| Compound | Symmetry | Method | Enthalpy of formation [eV atom⁻¹] |
|---|---|---|---|
| Hf3V4O16 | P-1 | r2SCAN+U | -2.9 |
| NaFe3O5 | Pnnm | r2SCAN+U | -1.7 |
| CsNpVI₆ | No. 149 | r2SCAN+U+rVV10 | -1.2 |
| Nb₅CuB₃ | No. 26 | r²SCAN | -0.6 |